Calculated properties

According to r2SCAN+rVV10, CuAl(SO4)2Cl·14H2O (P-1) has a shear modulus μ of 10.4 GPa, an E of 28.3 GPa, a transverse contraction ratio of 0.36, a ρ_calc of 1.90 g/cm3, a B of 32.6 GPa and a universal anisotropy of 0.63. In the lab, CuAl(SO4)2Cl·14H2O (P-1) shows a density of 1.83 g/cm³ (aubertite, calculated from X-ray cell).